Zr13S24 (space group P-1, triclinic), (001) surface, top layer S (out of 4 S), then half a plane of Zr, 3 S (out of 4 S), 2 Zr, 4 S, 2 Zr, 4 S and 3 Zr
functional: DFT (r2SCAN)
isotropic part of the surface stress tensor (positive for tension): 0.1 N/m

Hf2Ni3Rh3 (space group Pmmm), (112) surface, ending in Hf2Ni3Rh3 over Hf2Ni3Rh3
functional: DFT (r2SCAN)
isotropic part of the surface stress tensor (positive for tension): 1.8 N/m

orthorhombic CsPbBr3 (space group Pnma, orthorhombic), (010) surface, top layer half a plane of Pb, then Br
functional: r²SCAN+rVV10
isotropic part of the surface stress tensor (positive for tension): 0.1 N/m

Ba2CaPt7B2 (space group R-3m, rhombohedral), (10-11) surface, top layer half a plane of Ca, then Pt
functional: DFT (r2SCAN)
isotropic part of the surface stress tensor (positive for tension): 2.4 N/m

boron carbide (B13C2), (0001) surface, top layer 3 B, then C
functional: DFT (r2SCAN)
isotropic part of the surface stress tensor (positive for tension): 1.7 N/m

AgCu3F9 (space group P21/m, monoclinic), (001) surface, top layer 2 F, then Ag
functional: DFT (r2SCAN)
isotropic part of the surface stress tensor (positive for tension): 0.3 N/m

YbZnIn (space group P63/mmc, hexagonal), (11-24) surface, top layer YbZnIn, then YbZnIn
functional: DFT (r2SCAN)
isotropic part of the surface stress tensor (positive for tension): 0.2 N/m

ErAuAl (space group Pnma, orthorhombic), (101) surface, top layer ErAu, then Er
functional: DFT (r2SCAN)
isotropic part of the surface stress tensor (positive for tension): 0.2 N/m

Sr11In7 (space group Fm-3m, cubic), (100) surface, top layer In, then 4 In
functional: DFT (r2SCAN)
isotropic part of the surface stress tensor (positive for tension): 0.1 N/m

Ti2NbC2 (space group C2/c, monoclinic), (101) surface, top layer Ti2NbC2, then Ti2NbC2
functional: DFT (r2SCAN)
isotropic part of the surface stress tensor (positive for tension): 1.8 N/m

NbCuGa2 (space group P4/mmm), (111) surface, ending in NbCuGa2 over NbCuGa2
functional: DFT (r2SCAN)
isotropic part of the surface stress tensor (positive for tension): 2.8 N/m

Ag2GeSeS2 (space group Cmc21, orthorhombic), (010) surface, top layer Ag2Se, then Ge
functional: DFT (r2SCAN)
isotropic part of the surface stress tensor (positive for tension): 0.0 N/m

palmierite-type Ba3(PO4)2, (0001) surface, top layer Ba, then 3 O
functional: DFT (r2SCAN)
isotropic part of the surface stress tensor (positive for tension): 0.2 N/m

Nb2W3Mo2 (space group R-3m), (10-11) surface, ending in Nb over Mo
functional: DFT (r2SCAN)
isotropic part of the surface stress tensor (positive for tension): 2.8 N/m

MoNiP (space group P-62m, hexagonal), (10-10) surface, top layer Mo, then P
functional: DFT (r2SCAN)
isotropic part of the surface stress tensor (positive for tension): 3.4 N/m

V4C3 (space group Cmmm, orthorhombic), (110) surface, top layer half a plane of C, then 2 V
functional: DFT (r2SCAN)
isotropic part of the surface stress tensor (positive for tension): 0.3 N/m

Ti5FeSb2 (space group I4/mcm, tetragonal), (100) surface, top layer Ti, then Sb
functional: DFT (r2SCAN)
isotropic part of the surface stress tensor (positive for tension): 0.7 N/m

BaSr2Ca (space group Fm-3m), (100) surface, ending in half a plane of Sr over BaCa
functional: DFT (r2SCAN)
isotropic part of the surface stress tensor (positive for tension): 0.3 N/m

Bi6O8S (space group R-3, rhombohedral), (01-12) surface, top layer BiO, then O
functional: DFT (r2SCAN)
isotropic part of the surface stress tensor (positive for tension): 0.3 N/m

hexagonal Sc3In, (0001) surface, top layer Sc3In, then Sc3In
functional: DFT (r2SCAN)
isotropic part of the surface stress tensor (positive for tension): 0.6 N/m

famatinite Cu3SbS4 (space group I-42m, tetragonal), (102) surface, top layer S, then Cu3SbS2
functional: DFT (r2SCAN)
isotropic part of the surface stress tensor (positive for tension): 0.5 N/m

KSb2Se4 (space group P-1, triclinic), (001) surface, top layer Sb, then Se
functional: r²SCAN+rVV10
isotropic part of the surface stress tensor (positive for tension): 0.4 N/m

Li2Sr3 (space group P42/mnm, tetragonal), (101) surface, top layer Sr, then Li
functional: DFT (r2SCAN)
isotropic part of the surface stress tensor (positive for tension): 0.0 N/m

Nd3Au3Bi4 (space group I-43d), (100) surface, ending in half a plane of Nd2Au2 over 2 Bi
functional: r²SCAN+rVV10
remark: 4f levels left out
isotropic part of the surface stress tensor (positive for tension): 1.1 N/m

YPtAs (space group P63/mmc, hexagonal), (10-14) surface, top layer PtAs, then PtAs and 4 Y
functional: DFT (r2SCAN)
isotropic part of the surface stress tensor (positive for tension): 0.8 N/m

Tl6SCl4 (space group P4/mnc, tetragonal), (100) surface, top layer half a plane of Tl2S, then Tl
functional: r²SCAN+rVV10
isotropic part of the surface stress tensor (positive for tension): 0.3 N/m

Ca3AuAl3Si2 (space group P-62m, hexagonal), (10-10) surface, top layer Ca, then Si
functional: DFT (r2SCAN)
isotropic part of the surface stress tensor (positive for tension): 0.9 N/m

Y3Au2Al (space group P4/mmm, tetragonal), (100) surface, top layer half a plane of Au2Al, then 3 Y
functional: DFT (r2SCAN)
isotropic part of the surface stress tensor (positive for tension): 0.4 N/m

Ca2Cu6P5 (space group I4/mmm, tetragonal), (101) surface, top layer Cu, then P, P, Cu and Ca
functional: DFT (r2SCAN)
isotropic part of the surface stress tensor (positive for tension): 1.4 N/m

Y5SbTe5 (space group C2/m, monoclinic), (101) surface, top layer Y5SbTe5, then Y5SbTe5
functional: r²SCAN+rVV10
isotropic part of the surface stress tensor (positive for tension): 1.1 N/m

BaSrZn2Sn2 (space group P-3m1, trigonal), (0001) surface, top layer half a plane of Ba, then ZnSn
functional: DFT (r2SCAN)
isotropic part of the surface stress tensor (positive for tension): -0.1 N/m

LiMn2O4 (space group C2/m), (110) surface, ending in half a plane of Mn over Li
functional: r²SCAN+U
isotropic part of the surface stress tensor (positive for tension): 0.9 N/m